First-principles data

1. BaPdO$_{3}$ (P6$_{3}$mc, #186): r²SCAN + SOC undoped Seebeck coefficient (a, 900 K) -484 μV/K, undoped Seebeck coefficient (c, 900 K) 444 μV/K
2. Ca6AuIn5 (Cmmm): DFT (r2SCAN) bulk modulus 40 GPa
3. amorphous Al52Hf38Si10 oxynitride with 50% N: r²SCAN+rVV10 (remark: a learned potential made the glass) harmonic heat capacity (100 K) 0.133 J/(g K), harmonic heat capacity (150 K) 0.212 J/(g K), harmonic heat capacity (200 K) 0.282 J/(g K), harmonic heat capacity (250 K) 0.338 J/(g K), harmonic heat capacity (300 K) 0.382 J/(g K), harmonic heat capacity (400 K) 0.443 J/(g K)
4. HgGeF$_{6}$ (R-3, #148): DFT (r2SCAN) energy above hull 0.0 meV/atom, cohesive energy 3.48 eV/atom, density 6.00 g/cm³, formation energy with spin-orbit coupling -2.268 eV/atom
5. BaSnO$_{3}$ (barium metastannate) (C2/c, #15): DFT (r2SCAN) formation energy -2.24 eV per atom
6. NaCuPaS3 (Cmcm): DFT (r2SCAN) distance to the next valence band of its spin 0.00 eV
7. KAgPb$_{2}$I$_{6}$ (R3, #146): r²SCAN+rVV10 energy above hull 51 meV/atom, cohesive energy 2.69 eV/atom, density 5.35 g/cm³, formation energy with spin-orbit coupling -0.727 eV/atom
8. TaMnCo2 (P4/mmm), spins up-up-down: BLYP magnetic moment 0.17 μB per atom